compound & symmetry & theory & result \\
\hline
cubic LiFePt$_{6}$ & Fm$\bar{3}$m, No. 225 & r2SCAN & site moments (Fe) 3.52 μB; site moments (Pt) 0.18 μB \\
triclinic FrMn(HSO$_{4}$)(SO$_{4}$)·2H$_{2}$O & P1, No. 1 & r2SCAN+U & site moments (Mn) 4.28 μB \\
monoclinic Rb$_{3}$K$_{3}$CrBr$_{8}$ & C2/m, No. 12 & r2SCAN+U+rVV10 & site moments (Cr) 3.62 μB \\
triclinic EuB$_{2}$O$_{4}$Cl & P$\bar{1}$, No. 2 & r2SCAN & site moments (Eu) 6.01 μB; site moments (Cl) -0.11 μB \\